Simulation summary

With r²SCAN, we obtain for Nb14RuTa (space group No. 123) a bulk resistivity times mean free path along the axis where the product is largest of 6.12 ×10⁻¹⁶ Ω m². With r²SCAN, we obtain for SrLa2B18 (space group P4/mmm) a bulk resistivity times mean free path along the axis where the product is largest of 34.4 ×10⁻¹⁶ Ω m². With r²SCAN, we obtain for Sr2Mg7 (space group R-3m) a bulk resistivity times mean free path along the axis where the product is largest of 22.3 ×10⁻¹⁶ Ω m². Calculations on Pt2Rh7 (space group No. 162) with r²SCAN yield a bulk resistivity times mean free path along the axis where the product is largest of 4.43 ×10⁻¹⁶ Ω m². With r²SCAN, we obtain for B2MoTi (space group No. 26) a bulk resistivity times mean free path along the axis where the product is largest of 34.3 ×10⁻¹⁶ Ω m². Calculations on In2MoTi3 (space group No. 65) with r²SCAN yield a bulk resistivity times mean free path along the axis where the product is largest of 54.1 ×10⁻¹⁶ Ω m². With r²SCAN, we obtain for NiPt2 (space group No. 62) a bulk resistivity times mean free path along the axis where the product is largest of 11.6 ×10⁻¹⁶ Ω m² and a degree of transport spin polarisation of 17 %. Calculations on Sc2IrZn (space group P4/mmm) with r²SCAN yield a bulk resistivity times mean free path along the axis where the product is largest of 15.8 ×10⁻¹⁶ Ω m². With r²SCAN, we obtain for Ag4Ti (space group No. 87) a bulk resistivity times mean free path along the axis where the product is largest of 62.5 ×10⁻¹⁶ Ω m². Calculations on PdSbTi2 (space group No. 123) with r²SCAN yield a bulk resistivity times mean free path along the axis where the product is largest of 112 ×10⁻¹⁶ Ω m². With r²SCAN, we obtain for Sr2GaGe3 (space group Cm) a bulk resistivity times mean free path along the axis where the product is largest of 35.1 ×10⁻¹⁶ Ω m². Calculations on ScRuPtZn (space group Pmmm) with r²SCAN yield a bulk resistivity times mean free path along the axis where the product is largest of 20.0 ×10⁻¹⁶ Ω m². Calculations on Ni2Zr3B2N3 (space group I4/mmm) with r²SCAN yield a bulk resistivity times mean free path along the axis where the product is largest of 42.3 ×10⁻¹⁶ Ω m². Calculations on As8NiRu3 (space group No. 10) with r²SCAN yield a bulk resistivity times mean free path along the axis where the product is largest of 49.8 ×10⁻¹⁶ Ω m². With r²SCAN, we obtain for Al5Cu12Y2 (space group No. 166) a bulk resistivity times mean free path along the axis where the product is largest of 16.1 ×10⁻¹⁶ Ω m². With r²SCAN, we obtain for Mo3W (space group No. 71) a bulk resistivity times mean free path along the axis where the product is largest of 7.40 ×10⁻¹⁶ Ω m². With r²SCAN, we obtain for Ag6Zn5Ga (space group Cmmm) a bulk resistivity times mean free path along the axis where the product is largest of 10.9 ×10⁻¹⁶ Ω m². With r²SCAN, we obtain for La2OSnY (space group No. 123) a bulk resistivity times mean free path along the axis where the product is largest of 16.3 ×10⁻¹⁶ Ω m². Calculations on PdTeY2 (space group No. 166) with r²SCAN+rVV10 yield a bulk resistivity times mean free path along the axis where the product is largest of 25.7 ×10⁻¹⁶ Ω m². With r²SCAN, we obtain for Sr3Zn8 (space group No. 71) a bulk resistivity times mean free path along the axis where the product is largest of 21.8 ×10⁻¹⁶ Ω m². With r²SCAN, we obtain for GeSi2Sr5 (space group No. 140) a bulk resistivity times mean free path along the axis where the product is largest of 483 ×10⁻¹⁶ Ω m². With r²SCAN, we obtain for Ga3TiV2 (space group No. 65) a bulk resistivity times mean free path along the axis where the product is largest of 29.6 ×10⁻¹⁶ Ω m². Calculations on NbSnZr2 (space group No. 123) with r²SCAN yield a bulk resistivity times mean free path along the axis where the product is largest of 17.1 ×10⁻¹⁶ Ω m². Calculations on AgMg2Sr8 (space group No. 12) with r²SCAN yield a bulk resistivity times mean free path along the axis where the product is largest of 30.6 ×10⁻¹⁶ Ω m². With r²SCAN, we obtain for GaPt6Sn (space group No. 121) a bulk resistivity times mean free path along the axis where the product is largest of 19.8 ×10⁻¹⁶ Ω m². Calculations on Zr4CoZn3 (space group P4/mmm) with r²SCAN yield a bulk resistivity times mean free path along the axis where the product is largest of 82.1 ×10⁻¹⁶ Ω m². Calculations on Al2BGdOs2 (space group No. 123) with r²SCAN yield a bulk resistivity times mean free path along the axis where the product is largest of 20.6 ×10⁻¹⁶ Ω m² and a degree of transport spin polarisation of 16 %. With r²SCAN, we obtain for PtRhSnTi (space group No. 119) a bulk resistivity times mean free path along the axis where the product is largest of 36.3 ×10⁻¹⁶ Ω m² and a degree of transport spin polarisation of 27 %. With r²SCAN, we obtain for GeRhRuTa (space group No. 119) a bulk resistivity times mean free path along the axis where the product is largest of 59.8 ×10⁻¹⁶ Ω m². Calculations on AlNi2Ti2 (space group No. 136) with r²SCAN yield a bulk resistivity times mean free path along the axis where the product is largest of 28.5 ×10⁻¹⁶ Ω m². Calculations on MgNY3 (space group No. 47) with r²SCAN yield a bulk resistivity times mean free path along the axis where the product is largest of 72.6 ×10⁻¹⁶ Ω m². Calculations on B7Cl7Pr8 (space group No. 2) with r²SCAN yield a bulk resistivity times mean free path along the axis where the product is largest of 386 ×10⁻¹⁶ Ω m².